compound; space group; theory; result
SrZnC2O6; R-3; BEEF-vdW; "volume of the unit cell (hexagonal axes) 366.7 Å³; number of atoms in the cell 30"
Zr4CoPt; I422; r²SCAN; "volume of the conventional unit cell 231.9 Å³; number of formula units Z 2"
ScAgTe2; R3m; MACE-MPA-0 (machine-learned potential); "unit-cell volume (hexagonal axes) 357.9 Å³; number of atoms in the cell 12; volume per atom 29.82 Å³"
ordered Bi2Te0.5Se2.5; Cm; r2SCAN+D3(BJ); "unit cell volume 601.6 Å³; number of atoms in the cell 20; volume per atom 30.08 Å³"
Rb3SbH2; P-1; r2SCAN+rVV10; "volume of the unit cell 384.2 Å³; number of formula units Z 2"
La9Ni5O19; Fmm2; r2SCAN+U; "unit cell volume (Z = 4) 1885 Å³; volume per atom 14.28 Å³"
CaYC4; Cmmm; optB88-vdW; cell volume V (Z = 2) 174.7 Å³
BaNi2Si; P6_3/mmc; HSE06; "conventional cell volume 156.6 Å³; number of atoms in the cell 8"
ordered Hf0.5Zr0.5Pt; P4mm; r²SCAN; "unit cell volume (4 atoms) 76.53 Å³; volume per atom 19.13 Å³"
La5Pt2; C2/c; PET-OMAD-S (machine-learned potential); "unit cell volume 799.7 Å³; number of formula units Z 4; volume per atom 28.56 Å³"
tetragonal CrB; I4_1/amd; SevenNet-0 (machine-learned potential); "cell volume V 134.0 Å³; number of atoms in the cell 16; volume per atom 8.376 Å³"
NaGa(SO4)2; C2/m; r2SCAN+rVV10; "volume of the unit cell 277.9 Å³; number of atoms in the cell 24"